Crystal	Space group	Case	Functional	G0W0 quasiparticle lifetime of electrons 2 eV above the Fermi level [fs]	hot-electron inelastic mean free path at 2 eV calculated with G0W0 [nm]	G0W0 hole lifetime at 2 eV [fs]	Hole IMFP at 2 eV (G0W0) [nm]	hot-electron inelastic mean free path at 5 eV calculated with G0W0 [nm]
Ge₂SbTe₄	R3̄m, #166	start: r²SCAN	G₀W₀@r2SCAN	15.8	8.3	5.8	3.9	2.1